Simulation summary

| formula | symmetry | method | calculated E_onset − Eg [eV] | direct absorption onset at α = 10 μm⁻¹ [eV] | linear absorption coefficient (direct transitions, 589 nm) [per μm] | ideal solar cell efficiency η (thickness L = 0.5 μm, direct absorption) [%] |
|---|---|---|---|---|---|---|
| Pu3PaCs3Se8 | No. 166 | r²SCAN+rVV10 shifted to the HSE06 gap | 0.00 | 2.07 | 13 | 21.6 |